{"compound": "CaBe2Ge2-type Co2ThP2", "method": "r2SCAN", "remark": "the magnetic order is undecided", "largest site-resolved magnetic moment [μ_B]": 0.91, "magnetization [T]": 0.00, "abs(P(E_F)) [%]": 0.00, "energy of the lowest non-ferromagnetic order relative to the ferromagnetic state [meV per magnetic atom]": -1}
{"compound": "chalcopyrite copper indium disulfide", "system": "biaxially strained by +3% in the (001) plane", "method": "HSEsol", "calculated minimum vertical band gap [eV]": 0.986, "experiment": "unstrained CuInS2 (chalcopyrite, I-42d): band gap 1.55 eV (direct)"}
{"compound": "RbNaTl2Cl8", "space_group": "I-4", "method": "r²SCAN+rVV10", "EFG V_zz (Rb) [×10²¹ V/m²]": -0.23, "EFG asymmetry (Rb)": 0.00, "magnitude of the Rb quadrupole coupling constant [MHz]": 0.743, "highest ν_NQR(Rb) [MHz]": 0.371, "EFG V_zz (Na) [×10²¹ V/m²]": 0.175, "EFG asymmetry (Na)": 0.00}
{"compound": "Bi3InTe4", "space_group": "I4/mmm, #139", "system": "V_Te (q = 0) (next to 4 Bi and 2 In), calculated in a cell of 40 atoms", "method": "LAK", "remark": "doubtful", "density of states N(E) averaged over approximately E_F ± 0.4 eV [states/eV per atom]": 0.382}
{"compound": "Fe3Al", "space_group": "R-3m", "method": "r2SCAN", "Drude plasma energy ħΩ_p [eV]": 5.09, "RMS Fermi velocity [×10⁵ m/s]": 5.18, "ρλ [×10⁻¹⁶ Ω m²]": 11.4, "ħω_p,min [eV]": 4.88, "ħω_p (max) [eV]": 5.49, "product of resistivity and electron mean free path along the most favourable axis [×10⁻¹⁶ Ω m²]": 9.84}
{"compound": "CuAg2SbO4", "space_group": "P1, #1", "system": "(001) face", "method": "r2SCAN", "surface energy γ [J/m2]": 0.48}
{"compound": "In2AlGaAs2Sb2", "space_group": "Pm", "system": "+3% biaxial strain in the (001) plane", "method": "GAM", "ΔE vs. the undeformed cell [meV per atom]": 13.90, "average in-plane stress (tensile positive) [GPa]": 2.390}
{"compound": "SnGaPd6", "space_group": "P4/mmm, #123", "method": "r2SCAN", "interband ε_2 at 0.5 eV": 27, "interband ε_2 at 0.75 eV": 24, "interband ε_2 at 1 eV": 23, "interband ε_2 at 1.25 eV": 34, "interband ε_2 at 1.5 eV": 44, "interband ε_2 at 2 eV": 36}
{"compound": "Ga2ZnY2", "space_group": "P4/mbm, #127", "method": "r2SCAN", "average Bader volume of Y [Å3]": 17.2, "average Bader volume of Zn [Å3]": 23.6, "average Bader volume of Ga [Å3]": 24.8}
{"compound": "SnNi4La", "space_group": "Cmmm, #65", "method": "r2SCAN", "density of states at the Fermi energy [per eV per atom]": 0.83}
{"compound": "CdLa3O", "space_group": "Pm-3m", "method": "r2SCAN", "remark": "without LO-TO splitting", "highest optical phonon frequency at Γ [1/cm]": 337}
{"compound": "ZrVCrN3", "space_group": "P3m1, #156", "method": "SOGGA11", "density of states N(E) averaged over approximately E_F ± 0.2 eV [states/eV per atom]": 0.506, "spin polarization near the Fermi level [%]": -1.76, "largest atomic spin magnetic moment [μ_B]": 2.225}
{"compound": "ZnO(10-10) deposited on ZnP2(001)", "method": "r²SCAN+rVV10", "work of separation W_sep [J/m2]": 1.32, "shortest film–substrate distance [Å]": 1.99, "dipole-induced potential shift at the interface [eV]": -0.16}
{"compound": "Co4MgSi6", "space_group": "I-42m, #121", "method": "r2SCAN", "closest Co–Si contact distance [Å]": 2.20, "closest Mg–Co contact distance [Å]": 2.73}
{"compound": "wurtz-stannite GaCd2AgS4", "system": "at T = 300 K", "method": "r2SCAN", "phonon thermal conductivity in the a direction inside one 100 nm grain [W m⁻¹ K⁻¹]": 1.2, "phonon thermal conductivity in the b direction inside one 100 nm grain [W m⁻¹ K⁻¹]": 1.0, "κ_L ∥ c (within one 100 nm grain) [W m⁻¹ K⁻¹]": 1.1}
{"compound": "GaIn5TeSe5", "space_group": "Cm, #8", "system": "sheet, number of layers: 1", "method": "r²SCAN+D3(BJ)", "cleaving energy [J/m2]": 0.25}
{"compound": "Ag2Sc", "space_group": "I4/mmm, #139", "method": "r2SCAN", "remark": "metallic, and in good metals electrons carry most of the heat", "electronic thermal conductivity from the Wiedemann–Franz law at room temperature [W m⁻¹ K⁻¹]": 79, "Pugh's ratio B/G": 2.46, "compressional wave velocity [km/s]": 4.43, "sound velocity v_T (shear mode) [km/s]": 2.27, "Debye sound velocity v_D [km/s]": 2.55, "Debye temperature [K]": 286, "minimum lattice thermal conductivity [W m⁻¹ K⁻¹]": 0.71}
{"compound": "Sr2ScWO6", "space_group": "P-1", "method": "r²SCAN+U", "elastic modulus c45 [GPa]": -16.5, "elastic modulus c46 [GPa]": -1.8, "elastic modulus c56 [GPa]": -3.2}
{"compound": "Na3BiSe4", "space_group": "Cmmm", "method": "PBEsol", "ΔH_f [eV/atom]": -0.60}
{"compound": "AuBa3", "space_group": "Pnma, #62", "method": "r2SCAN", "total spin moment (SOC included) [μB per formula unit]": 0.33}
{"compound": "TlLiMg3O4", "space_group": "Cm", "method": "RPA@r²SCAN", "ΔH_f [eV/atom]": -2.32}
{"compound": "skutterudite Ru4CeAs12", "method": "r2SCAN", "mean on-site force constant Φ_ii of Ce [N/m]": 50, "mean on-site force constant Φ_ii of Ru [N/m]": 272, "mean on-site force constant Φ_ii of As [N/m]": 177}
{"compound": "zincblende gallium monophosphide", "space_group": "F-43m, #216", "system": "diffusion of the Se_P-V_P complex, doubly positive", "method": "r2SCAN", "remark": "The guest and the vacancy have formal charges of one sign, so they may repel, and be kept together only by the definition; The lowest form's or the saddle's largest moves, in the smaller cell and then in HSE06, add up to over 0.8 Å, so HSE06's value is less sure", "three-dimensional migration energy [eV]": 2.91}
{"compound": "GaAg2Ca", "space_group": "Pnma, #62", "system": "(100) face", "method": "r2SCAN", "electron work function [eV]": 2.79}
{"compound": "ordered Hg0.75Zn0.25S", "space_group": "P-43m, #215", "system": "(110) face, top layer a half-occupied layer of Hg, then S, from the bulk band edges", "method": "r²SCAN+rVV10", "surface electron affinity (EA) [eV]": 6.32}
{"compound": "IrZn2CuO6", "space_group": "P2_1/c, #14", "system": "(001) face, top layer Zn, then O", "method": "r2SCAN", "local moment on the iridium atoms nearest the surface [μ_B]": 0.72}
{"compound": "Ir2V", "space_group": "I4_1/amd, #141", "system": "(001) face, 11.5 Å thick", "method": "r2SCAN", "surface energy γ [J/m2]": 3.46}
{"compound": "Li4PuO5", "space_group": "I4/m", "method": "r²SCAN+U", "energy above the hull (EAH) [meV per atom]": 0.0, "calculated density [g/cm3]": 6.00, "experiment": "density 5.84 g/cm³ (tetragonal)"}
{"compound": "Re5Ta6Ti", "space_group": "P4/mmm, #123", "method": "r²SCAN+rVV10", "rigidity modulus [GPa]": 143, "E-modulus [GPa]": 365}
{"compound": "IrP4", "space_group": "P2_1/c, #14", "method": "r2SCAN", "reflectance at 450 nm [%]": 38, "reflectance at 550 nm [%]": 32, "reflectance at 633 nm [%]": 35, "reflectance at 650 nm [%]": 36}
{"compound": "AmFrS2", "space_group": "R-3m, #166", "method": "r²SCAN+rVV10", "electronic density of states N(E_F) with SO coupling [per eV per atom]": 0.59}
{"compound": "Ni3Hf4P8", "space_group": "P-4m2, #115", "method": "r2SCAN", "volume per atom [A^3/atom]": 14.8}